Computed values

When a Si-on-C substitution (site 1 of 2) in rhombohedral C4Hf8N [No. 166] (sublattice concentration 1/8) is calculated with HSE06 hybrid DFT, the near-Fermi-level density of states (DOS, window half-width ≈ 0.4 eV) is 0.290 states/eV per atom.
When rhombohedral BaCu2Ni [No. 166] is calculated with HSE12s+SOC, the calculated VBM–CBM gap is 0.00 eV.